Simulation summary

Free holes in BiInSe₂ (R3m, rhombohedral) was studied in r2SCAN+SOC (remark: The undoped crystal's own electrons and holes change the coefficient by 10 μV/K or more up to 10¹⁸ per cm³ at 300 K, up to 10¹⁹ at 600 K and up to 10²⁰ at 900 K, and the second set's often at heavier doping and lower temperature too. Those values hang on the gap, and on giving electrons and holes the same relaxation time. r2SCAN usually makes a gap too narrow. HSE06 gives these bands a gap of 0.20 eV), where its peak τ-scaled power factor σS²/τ at 300 K equals 22 ×10¹⁰ W/(m K² s), its peak τ-scaled power factor σS²/τ at 600 K equals 67 ×10¹⁰ W/(m K² s) and its peak τ-scaled power factor σS²/τ at 900 K equals 110 ×10¹⁰ W/(m K² s). Electrons in the conduction band of MgIn₂SnAs₄ (I4̄2m, tetragonal) was studied in r2SCAN+SOC (remark: The undoped crystal's own electrons and holes change the coefficient by 10 μV/K or more up to 10¹⁸ per cm³ at 900 K, and the second set's often at heavier doping and lower temperature too. Those values hang on the gap, and on giving electrons and holes the same relaxation time. r2SCAN usually makes a gap too narrow. HSE06 gives these bands a gap of 0.85 eV), where its (PF/τ)_max (900 K, abs(S) ≥ 100 μV/K) equals 4.5 ×10¹⁰ W/(m K² s). Holes in LiBH4 (Pnma) was studied in r2SCAN+SOC, where its peak τ-scaled power factor σS²/τ at 300 K equals 19 ×10¹⁰ W/(m K² s), its peak τ-scaled power factor σS²/τ at 600 K equals 41 ×10¹⁰ W/(m K² s) and its peak τ-scaled power factor σS²/τ at 900 K equals 51 ×10¹⁰ W/(m K² s). Within r2SCAN+SOC, holes in CaTi2O5 (Pmmn) is found to have a peak τ-scaled power factor σS²/τ at 300 K of 19 ×10¹⁰ W/(m K² s), a peak τ-scaled power factor σS²/τ at 600 K of 29 ×10¹⁰ W/(m K² s) and a peak τ-scaled power factor σS²/τ at 900 K of 31 ×10¹⁰ W/(m K² s). Within r2SCAN+SOC, free holes in P₄ON₆ (Pnnm, orthorhombic) is found to have a peak τ-scaled power factor σS²/τ at 300 K of 25 ×10¹⁰ W/(m K² s), a peak τ-scaled power factor σS²/τ at 600 K of 43 ×10¹⁰ W/(m K² s) and a peak τ-scaled power factor σS²/τ at 900 K of 48 ×10¹⁰ W/(m K² s). Within HSE06+SOC, electrons in the conduction band of ordered Sn₀.₂₅Ge₀.₇₅S (Pm, monoclinic) is found to have a peak τ-scaled power factor σS²/τ at 300 K of 8.7 ×10¹⁰ W/(m K² s), a peak τ-scaled power factor σS²/τ at 600 K of 28 ×10¹⁰ W/(m K² s) and a peak τ-scaled power factor σS²/τ at 900 K of 56 ×10¹⁰ W/(m K² s). Electrons in the conduction band of cubic HfO₂ (Fm3̄m, cubic) was studied in r2SCAN+SOC, where its peak τ-scaled power factor σS²/τ at 300 K equals 15 ×10¹⁰ W/(m K² s), its peak τ-scaled power factor σS²/τ at 600 K equals 46 ×10¹⁰ W/(m K² s) and its peak τ-scaled power factor σS²/τ at 900 K equals 79 ×10¹⁰ W/(m K² s). Electrons in the conduction band of layered perovskite Li₂La₂Ti₃O₁₀ was studied in r2SCAN+SOC, where its peak τ-scaled power factor σS²/τ at 300 K equals 4.5 ×10¹⁰ W/(m K² s), its peak τ-scaled power factor σS²/τ at 600 K equals 13 ×10¹⁰ W/(m K² s) and its peak τ-scaled power factor σS²/τ at 900 K equals 22 ×10¹⁰ W/(m K² s). Within r2SCAN+SOC, free holes in AgMg₂InSe₄ (I4̄2m, tetragonal) is found to have a (PF/τ)_max (300 K, abs(S) ≥ 100 μV/K) of 14 ×10¹⁰ W/(m K² s). Within HSE06+SOC, holes in Ba(BF4)2 (C2/m) (remark: The holes are so heavy that they may hop rather than move in bands, which the calculation assumes) is found to have a peak τ-scaled power factor σS²/τ at 300 K of 6.6 ×10¹⁰ W/(m K² s), a peak τ-scaled power factor σS²/τ at 600 K of 8.2 ×10¹⁰ W/(m K² s) and a peak τ-scaled power factor σS²/τ at 900 K of 9.3 ×10¹⁰ W/(m K² s). Electrons in the conduction band of Ba₂PtO₃ (Immm, orthorhombic) was studied in HSE06+SOC, where its peak τ-scaled power factor σS²/τ at 300 K equals 32 ×10¹⁰ W/(m K² s), its peak τ-scaled power factor σS²/τ at 600 K equals 75 ×10¹⁰ W/(m K² s) and its peak τ-scaled power factor σS²/τ at 900 K equals 110 ×10¹⁰ W/(m K² s). Within r2SCAN+SOC, free holes in Y₂ZnSe₄ (Fd3̄m, cubic) (remark: The undoped crystal's own electrons and holes change the coefficient by 10 μV/K or more up to 10¹⁸ per cm³ at 600 K and up to 10¹⁹ at 900 K, and the second set's often at heavier doping and lower temperature too. Those values, of which some even have their sign reversed, hang on the gap, and on giving electrons and holes the same relaxation time. r2SCAN usually makes a gap too narrow. HSE06 gives these bands a gap of 0.91 eV) is found to have a peak τ-scaled power factor σS²/τ at 300 K of 6.1 ×10¹⁰ W/(m K² s), a peak τ-scaled power factor σS²/τ at 600 K of 16 ×10¹⁰ W/(m K² s) and a peak τ-scaled power factor σS²/τ at 900 K of 28 ×10¹⁰ W/(m K² s). Free holes in CuNbO₃ (P2₁/c, monoclinic) was studied in HSE06+SOC, where its peak τ-scaled power factor σS²/τ at 300 K equals 15 ×10¹⁰ W/(m K² s), its peak τ-scaled power factor σS²/τ at 600 K equals 23 ×10¹⁰ W/(m K² s) and its peak τ-scaled power factor σS²/τ at 900 K equals 23 ×10¹⁰ W/(m K² s). Within HSE06+SOC, free holes in TlHgCl₃ (Pnma, orthorhombic) is found to have a peak τ-scaled power factor σS²/τ at 300 K of 8.7 ×10¹⁰ W/(m K² s), a peak τ-scaled power factor σS²/τ at 600 K of 18 ×10¹⁰ W/(m K² s) and a peak τ-scaled power factor σS²/τ at 900 K of 22 ×10¹⁰ W/(m K² s). Free holes in Ca₂MgAsP (Cmc2₁, orthorhombic) was studied in HSE06+SOC, where its peak τ-scaled power factor σS²/τ at 300 K equals 7.4 ×10¹⁰ W/(m K² s), its peak τ-scaled power factor σS²/τ at 600 K equals 25 ×10¹⁰ W/(m K² s) and its peak τ-scaled power factor σS²/τ at 900 K equals 43 ×10¹⁰ W/(m K² s). Electrons in CuAlTeSe (I212121) was studied in r2SCAN+SOC, where its peak τ-scaled power factor σS²/τ at 300 K equals 1.6 ×10¹⁰ W/(m K² s), its peak τ-scaled power factor σS²/τ at 600 K equals 7.6 ×10¹⁰ W/(m K² s) and its peak τ-scaled power factor σS²/τ at 900 K equals 18 ×10¹⁰ W/(m K² s).